AlS (R3m, No. 160), (0001) face
functional: r2SCAN+rVV10
γ_surf: 0.12 J/m2

Zr₃RhPd₂Al₃ (P6̄2m, No. 189), (101̄0) face, outermost layer Zr, subsurface Pd
functional: r2SCAN meta-GGA
γ_surf: 2.00 J/m2

MnFeN₂ (P4̄m2, No. 115), (101) face
functional: r2SCAN meta-GGA
γ_surf: 1.33 J/m2

Y₄Tc₆RuRh (P3̄m1, No. 164), (101̄0) face
functional: r2SCAN meta-GGA
γ_surf: 1.93 J/m2

LiFeP2O7 (P-1), (001) surface
functional: r2SCAN meta-GGA
γ_surf: 0.46 J/m2

Ni₈Cu₃ (C2/m, No. 12), (100) face, film 3.8 angstroms in thickness
functional: r2SCAN meta-GGA
γ_surf: 2.45 J/m2

KYTe₂ (R3̄m, No. 166), (101̄4) face
functional: r2SCAN+rVV10
γ_surf: 0.41 J/m2

LaZnPO (P4/nmm, No. 129), (103) face
functional: r2SCAN meta-GGA
remark: may be polar
γ_surf: 0.94 J/m2

TiNiSi-type LaPtSn, (100) face, outermost layer La, subsurface Sn
functional: r2SCAN meta-GGA
γ_surf: 1.05 J/m2

InAl₂N₃ (Imm2, No. 44), (100) face, film 9.6 angstroms in thickness
functional: r2SCAN meta-GGA
γ_surf: 2.02 J/m2

YbCd2Sb2 (P-3m1), (0001) surface, ending in Cd over Sb
functional: r2SCAN+rVV10
γ_surf: 0.58 J/m2

V₃W (Fm3̄m, No. 225), (211) face
functional: r2SCAN meta-GGA
γ_surf: 2.93 J/m2

Pt₂Si₃ (P6₃/mmc, No. 194), (101̄1) face
functional: DFT (PBEsol)
γ_surf: 1.35 J/m2

Ag₂NiCr₂S₆ (C2/m, No. 12), (111̄) face, outermost layer S, subsurface AgCr
functional: r2SCAN meta-GGA
γ_surf: 0.67 J/m2

Ca₂TaN₃ (C2/c, No. 15), (001) face
functional: r2SCAN meta-GGA
γ_surf: 1.16 J/m2

SiF4 (I-43m), (321) surface
functional: r2SCAN+D4
γ_surf: 0.11 J/m2

Rb₃CoSe₃ (Cmce, No. 64), (100) face
functional: r2SCAN+rVV10
γ_surf: 0.22 J/m2

YMgCu₁₀ (R3m, No. 160), (112̄3) face
functional: r2SCAN meta-GGA
γ_surf: 1.53 J/m2

TaMo₅HTe₈ (P3₁, No. 144), (011̄2) face
functional: r2SCAN meta-GGA
γ_surf: 0.41 J/m2

AlGe₂As (I4̄2d, No. 122), (100) face
functional: r2SCAN meta-GGA
γ_surf: 0.74 J/m2

ThSi2 (I41/amd), (112) surface
functional: r2SCAN meta-GGA
γ_surf: 0.92 J/m2

Ir3Ge7 (Im-3m), (321) surface
functional: r2SCAN meta-GGA
γ_surf: 1.04 J/m2

Mg₄In₃ (P6₃/m, No. 176), (0001) face, film 7.9 angstroms in thickness
functional: HSE06 hybrid DFT
remark: doubtful: it includes the strain energy of another functional's geometry
γ_surf: 0.42 J/m2

InAlTe₂ (I4̄2d, No. 122), (111) face
functional: r2SCAN+rVV10
remark: perhaps lowered by a distortion
γ_surf: 0.38 J/m2